First-principles data

Calculations on YAu$_{6}$In [Pmm2, no. 25] with r2SCAN yield a unscreened plasma energy of free electrons of 5.22 eV, a least unscreened plasma energy over polarisations of 5.00 eV, a plasmonic quality −ε1/ε2 at 633 nm of 0.71, a sunlight absorbed by an opaque piece of 32 %, a daylight through a 10 nm film of 28 % and a width of hyperbolic range of 0.00 eV. With r2SCAN+U+rVV10, we obtain for FrTi$_{2}$Cl$_{7}$ [P2$_{1}$/m, no. 11] a hole mass (along b) of 47 m_e. Calculations on p-type transport in BaLaAuSe$_{2}$S [Cmcm, no. 63] with r2SCAN with spin–orbit coupling yield a Seebeck coefficient at 300 K (doping 1e+18 per cm³) of 448 μV/K, a Seebeck coefficient at 300 K (doping 1e+19 per cm³) of 257 μV/K, a Seebeck coefficient at 300 K (doping 1e+20 per cm³) of 110 μV/K and a Seebeck coefficient at 300 K (doping 1e+21 per cm³) of 60 μV/K. Calculations on Cu$_{3}$GaTe$_{4}$ [Pmn2$_{1}$, no. 31] with r2SCAN+rVV10, harmonic yield a lowest phonon among the waves that double the cell (negative if imaginary) by r2SCAN of 30 cm⁻¹, a highest phonon at Γ without the LO shift by r2SCAN of 204 cm⁻¹, a lowest optical phonon at Γ (negative if imaginary) by r2SCAN of 44 cm⁻¹, a mean phonon frequency by r2SCAN of 132 cm⁻¹, a zero-point energy by r2SCAN of 24.6 meV per atom and a ratio of the lowest phonon gap's upper edge to its lower (1 if there is no gap) by r2SCAN of 1.17. With r2SCAN with spin–orbit coupling, we obtain for Cu$_{3}$AsSe$_{2}$S$_{2}$ [Fmm2, no. 42] (remark: The undoped crystal's own electrons and holes change the coefficient by 10 μV/K or more up to 10²¹ per cm³ at 300 K, up to 10²¹ at 600 K and up to 10²¹ at 900 K, and the second set's often at heavier doping and lower temperature too. Those values hang on the overlap, and on giving electrons and holes the same relaxation time. r2SCAN can close a real gap) a undoped Seebeck coefficient (a, 300 K) of 32 μV/K, a undoped Seebeck coefficient (a, 600 K) of 46 μV/K, a undoped Seebeck coefficient (a, 900 K) of 49 μV/K, a undoped Seebeck coefficient (b, 300 K) of 9 μV/K, a undoped Seebeck coefficient (b, 600 K) of 10 μV/K and a undoped Seebeck coefficient (b, 900 K) of 11 μV/K. With r2SCAN+rVV10, we obtain for RhS$_{2}$Br$_{12}$ [R-3m, no. 166] a permittivity at 633 nm (ε1) of 9.4 and a permittivity at 633 nm (ε2) of 1.5. Calculations on holes in Ca2MgMoO6 [P21/c] with HSE06 with spin–orbit coupling (remark: The holes are so heavy that they may hop rather than move in bands, which the calculation assumes) yield a Seebeck coefficient at 900 K (doping 1e+18 per cm³) of 937 μV/K, a Seebeck coefficient at 900 K (doping 1e+19 per cm³) of 739 μV/K, a Seebeck coefficient at 900 K (doping 1e+20 per cm³) of 541 μV/K and a Seebeck coefficient at 900 K (doping 1e+21 per cm³) of 344 μV/K. With r2SCAN+rVV10, we obtain for amorphous Si87Al13 oxynitride with 61% N (remark: a learned potential made the glass) a harmonic heat capacity (100 K) of 0.187 J/(g K), a harmonic heat capacity (150 K) of 0.341 J/(g K), a harmonic heat capacity (200 K) of 0.482 J/(g K), a harmonic heat capacity (250 K) of 0.604 J/(g K), a harmonic heat capacity (300 K) of 0.707 J/(g K) and a harmonic heat capacity (400 K) of 0.862 J/(g K). With r2SCAN, we obtain for Li2Ca2Si5O13 [P-1] an elastic constant (C11) of 175 GPa, an elastic constant (C12) of 46.5 GPa, an elastic constant (C13) of 38.8 GPa, an elastic constant (C22) of 133 GPa, an elastic constant (C23) of 34.8 GPa and an elastic constant (C33) of 199 GPa. With PBEsol, we obtain for Rh$_{2}$Co$_{3}$ [Fmmm, no. 69] (at 5 GPa) a volume of 11.9 Å³/atom. Calculations on p-type transport in Ba$_{2}$MgBi$_{2}$ [Ibam, no. 72] with r2SCAN with spin–orbit coupling (remark: The undoped crystal's own electrons and holes change the coefficient by 10 μV/K or more up to 10¹⁸ per cm³ at 600 K and up to 10¹⁹ at 900 K, and the second set's often at heavier doping and lower temperature too. Those values hang on the gap, and on giving electrons and holes the same relaxation time. r2SCAN usually makes a gap too narrow. HSE06 gives these bands a gap of 0.51 eV) yield a Seebeck coefficient at 900 K (doping 1e+18 per cm³) of 14 μV/K, a Seebeck coefficient at 900 K (doping 1e+19 per cm³) of 190 μV/K, a Seebeck coefficient at 900 K (doping 1e+20 per cm³) of 238 μV/K and a Seebeck coefficient at 900 K (doping 1e+21 per cm³) of 86 μV/K. Calculations on PbTe$_{2}$ [Pnnm, no. 58] with r2SCAN+rVV10 yield a nearest neighbours (Te–Te) of 2.76 Å and a nearest neighbours (Pb–Te) of 3.22 Å. With r2SCAN, we obtain for TaRhAu2 [Pmma] a mean interband ε2 from 800 to 2500 nm of 39. With r2SCAN, we obtain for CaPaNi₂P₂ [P3̄m1] an interband ε2 (3 eV) of 11 and an interband ε2 (5 eV) of 7.9. Calculations on AuC$_{2}$N$_{3}$ [Cmcm, no. 63] (-1.2% biaxial strain in the (001) plane) with HSE06+D3 yield a volume of 14.9 Å³/atom. With r2SCAN+rVV10, we obtain for Ba4ZrSe6 [R-3c] an electron mass (in the ab plane) of 12 m_e and an electron mass (along c) of 0.58 m_e. Calculations on Se-Sb glass (15 at.% Sb, balance Se) with r2SCAN+rVV10 (remark: a learned potential made the glass) yield a mean Born charge (Sb) of 2.83 e and a mean Born charge (Se) of -0.49 e. Calculations on Pd2AuTe6 [P-31m] (-2.4% biaxial strain in the (0001) plane) with PET-OMAD-S (machine-learned potential) yield an energy relative to the unstrained cell of 8.700 meV/atom and a mean in-plane stress, positive in tension of -2.325 GPa. With r2SCAN+rVV10, we obtain for Tl2Cu2Hf3Se8 [C2/m] a mean Bader charge (Tl) of 0.62 e, a mean Bader charge (Cu) of 0.31 e, a mean Bader charge (Hf) of 2.07 e and a mean Bader charge (Se) of -1.01 e. With r2SCAN with spin–orbit coupling, we obtain for TbCu₄In [F4̄3m] (remark: The undoped crystal's own electrons and holes change the coefficient by 10 μV/K or more up to 10²⁰ per cm³ at 300 K, up to 10²¹ at 600 K and up to 10²¹ at 900 K, and the second set's often at heavier doping and lower temperature too. Those values hang on the overlap, and on giving electrons and holes the same relaxation time. r2SCAN can close a real gap. In the DFT code and without spin-orbit coupling, HSE06 gives these bands no gap) a undoped conductivity over relaxation time (300 K) of 19 ×10¹⁸ per Ω m s, a undoped conductivity over relaxation time (600 K) of 25 ×10¹⁸ per Ω m s and a undoped conductivity over relaxation time (900 K) of 34 ×10¹⁸ per Ω m s. With r2SCAN, we obtain for Sc3InO6 [Ia-3] a net magnetic moment of 0.00 μB/atom. Calculations on AcTh$_{2}$Ru$_{3}$ [Pmmn, no. 59] with r2SCAN yield a density of 11.82 g/cm³, an energy above competing phases of 63 meV/atom, a cohesive energy of 6.07 eV/atom and a states at Fermi level of 0.63 per eV per atom. Calculations on a neutral Se vacancy in W7MoSe16 [P-6m2] (site 6n at 0.5 0.5 0.37, Se-rich) with r2SCAN+rVV10 yield a unrelaxed formation energy of 3.38 eV and a change of net moment of 0.0 μB. With r2SCAN, we obtain for neutral titanium on the platinum site (TiPt) (site 1 of 2) in TiPt$_{3}$Se$_{8}$ [P-3m1, no. 164] (36-atom cell) (remark: doubtful: the average over energy may be far from the value at the Fermi level itself, and can even change the other way) a density of states within about 0.4 eV of the Fermi level of 0.297 states/eV per atom.